Computed values

Sc2Se2Te, freestanding sheet by HSE → theoretical E_gap 1.02 eV
Na2FePtO5H (space group C2/m) by r2SCAN+U → theoretical E_gap 1.75 eV